Simulation summary

## cubic InAs (100) with a tetragonal InGaSb2 (001) [zincblende (100)] overlayer, coincidence cell 3
r2SCAN+rVV10 with HSE06 band edges results
remark: not checked against measurements
valence band offset ΔEv (positive if lower in InAs): 0.63 eV
conduction band offset ΔEc (positive if lower in InAs): 0.45 eV

## cubic Li2Se (110) with a PbFCl-type NdOCl (001) overlayer
r2SCAN+rVV10 with HSE06 band edges results
remark: 4f levels left out
valence band offset ΔEv (positive if lower in Li2Se): -1.91 eV
conduction band offset ΔEc (positive if lower in Li2Se): 0.35 eV

## β-SiB3 (010) with an orthorhombic YF3 (010) overlayer
r2SCAN+rVV10 with HSE06 band edges results
valence band offset ΔEv (positive if lower in SiB3): -5.83 eV
conduction band offset ΔEc (positive if lower in SiB3): 2.30 eV

## rhombohedral KLuS2 (10-14) with a cubic GaAs (110) overlayer
r2SCAN+rVV10 with HSE06 band edges results
valence band offset ΔEv (positive if lower in KLuS2): 1.44 eV
conduction band offset ΔEc (positive if lower in KLuS2): -0.535 eV

## rhombohedral LaCuO2 (01-12) with a trigonal MgCl2 (0001) overlayer
r2SCAN+rVV10 with HSE06 band edges results
valence band offset ΔEv (positive if lower in LaCuO2): -3.78 eV
conduction band offset ΔEc (positive if lower in LaCuO2): -0.593 eV

## cubic Ge (100) with a tetragonal HfO2 (001) overlayer
r2SCAN+rVV10 with HSE06 band edges results
valence band offset ΔEv (positive if lower in Ge): -4.65 eV
conduction band offset ΔEc (positive if lower in Ge): 0.98 eV
experiment: the interface of Ge with HfO2: valence band offset 3 eV (Ge's edge is the higher, MOCVD film, internal photoemission), conduction band offset 2.2 eV (HfO2's edge is the higher, film, MBE oxide on nitridated Ge, internal photoemission)

## cubic BaO (100) with a cubic NaCl (100) overlayer
r2SCAN+rVV10 with HSE06 band edges results
valence band offset ΔEv (positive if lower in BaO): -2.11 eV
conduction band offset ΔEc (positive if lower in BaO): 1.35 eV

## Fddd Sc2Se3(111) on R-3m CaCN2(01-12), fit 2
r2SCAN+rVV10 with HSE06 band edges results
valence band offset ΔEv (positive if lower in CaCN2): 0.223 eV
conduction band offset ΔEc (positive if lower in CaCN2): -3.38 eV